DFT results

Q: What does EAM (force field) give for alpha-Fe?
A: The unit cell volume is 23.55 Å³, the number of atoms in the cell is 2 and the volume per atom is 11.78 Å³.

Q: What does PET-OMat-S (machine-learned potential) give for Al$_3$CuNi (space group Imm2, No. 44) (remark: doubtful: it relaxed to a cell whose proportions differ from the given one's by over 8%)?
A: The unit cell volume is 133.6 Å³ and the number of atoms in the cell is 10.

Q: What does MS-B86bl give for Ca4N2HI (space group R-3m)?
A: The unit cell volume (hexagonal axes) is 484.4 Å³, the number of atoms in the cell is 24 and the volume per atom is 20.18 Å³.

Task: estimate the r2SCAN+rVV10 result for CsCl-type BrCs (space group Pm$\bar{3}$m, No. 221).
Answer: unit cell volume (2 atoms) 77.73 Å³